{"compound": "C2H10N2OS3W", "space_group": "No. 14", "method": "rVV10", "E_f [eV per atom]": -0.49}
{"compound": "Ba8Pd3Au2", "space_group": "Cmmm", "method": "DFT (r2SCAN)", "E_f [eV per atom]": -0.52}
{"compound": "Pb3Sn2MgS6", "space_group": "C2/m", "method": "PET-OMAD-S (machine-learned potential)", "E_f [eV per atom]": -0.65}
{"compound": "AlGa2Ni2", "space_group": "No. 164", "method": "PET-OMat-S (machine-learned potential)", "E_f [eV per atom]": -0.48}